crystal; symmetry; system; method; remark; result; lab value
F-43m GaAs(110) on F-43m InP(110); -; -; HSE06; this method missed its lab check; CBO (GaAs relative to InP) 0.29 eV; the interface of InP with GaAs: conduction band offset = 0.43 eV (in size)
orthorhombic NiGe (011) with a rhombohedral Ni3S2 (10-11) overlayer, fit 2; -; -; r2SCAN+rVV10; -; "separation work 1.39 J/m2; minimum distance across the interface d_min 2.30 Å; work function of Ni3S2 minus that of NiGe -0.0449 eV"; -
Pb2TaO4; I4/mmm; at 2 GPa; optB88-vdW; -; lowest q = 0 optical phonon frequency ν_opt (minus sign if imaginary) 53.81 cm-1; -
Y6C2PS3; C2/m; -; r2SCAN+rVV10; -; electronic DOS in a window of about ±0.4 eV centered on the Fermi energy 0.159 states/eV per atom; -
BaGe4O9; P321; interstitial Ge (Ge_i), in the growth limit that most favours this defect; r2SCAN with HSE06 band edges; "further charges may be stable; The perfect crystal gains by a distortion that a defect or a carrier set off in another calculation, so it is probably unstable at 0 K, and these numbers are for the undistorted form"; "formation energy at the VBM for charge state +4 -8.53 eV; formation energy at the VBM for charge state +3 -5.99 eV; formation energy at the VBM for charge state +2 -4.29 eV; formation energy at the VBM for charge state +1 0.17 eV; formation energy at the VBM for charge state 0 3.90 eV"; -
Li2Cd(CO3)2; R-3; -; HSE06; -; theoretical electronic band gap 5.21 eV; -
W3Mo5; Im-3m; -; r2SCAN; -; density of states at the Fermi energy 0.47 per eV per atom; -
barium palladium uranium sulfide (Ba2PdUS6); C2/m; -; HSE06; -; "theoretical smallest direct gap 1.42 eV; theoretical band-gap energy (incl. SOC) 1.13 eV; theoretical minimum direct band gap with spin-orbit coupling 1.37 eV"; -
Sc9GaAl2 intermetallic; P4/mmm; -; r2SCAN; -; formation energy from the elements -0.29 eV per atom; -
Cd0.938Cr0.062Se; P63mc; substitutionally disordered alloy; HSE06; -; theoretical electronic band gap 1.29 eV; -
manganese rhodium telluride (MnRh2Te4); Fd-3m; -; r2SCAN+rVV10; -; "principal component of the electric field gradient at the manganese site 0.00 ×10²¹ V/m²; principal component of the electric field gradient at the rhodium site -3.85 ×10²¹ V/m²; η_Q(Rh) 0.00; principal component of the electric field gradient at the tellurium site -1.85 ×10²¹ V/m²; η_Q(Te) 0.00"; -
La2Cu2Ga intermetallic; Immm; (100) surface, 4.3-Å-thick slab; r2SCAN; -; specific surface energy 1.02 J/m2; -
ordered Hg0.25Cd0.75Te; P-4m2; neutral vacant Te site (Va_Te), Wyckoff site 2g, x = 0, y = 0.5, z = 0.13, tellurium-rich environment; r2SCAN+rVV10; -; E_form 1.83 eV; -
zirconium cobalt aluminum boride (Zr2Co5AlB2); P4/mbm; -; r2SCAN; -; "ħω_p 2.90 eV; √⟨v_F²⟩ 3.37 ×10⁵ m/s; λ × ρ_0 21.6 ×10⁻¹⁶ Ω m²; plasma frequency along the direction where it is lowest 1.97 eV; ħω_p (max) 4.18 eV; figure of merit ρλ along the optimal transport axis 11.4 ×10⁻¹⁶ Ω m²"; -
copper vanadium oxide (CuV2O6); Amm2; -; HSE06; -; volume per atom 14.7 Å³/atom; -
yttrium magnesium manganese oxide (Y4MgMn3O12); P-1; -; r2SCAN+U; -; "24 component of the elastic stiffness tensor in Voigt notation -1.9 GPa; 25 component of the elastic stiffness tensor in Voigt notation 1.1 GPa; 26 component of the elastic stiffness tensor in Voigt notation 1.7 GPa; 34 component of the elastic stiffness tensor in Voigt notation -2.4 GPa; 35 component of the elastic stiffness tensor in Voigt notation -9.4 GPa; 36 component of the elastic stiffness tensor in Voigt notation -14.7 GPa"; -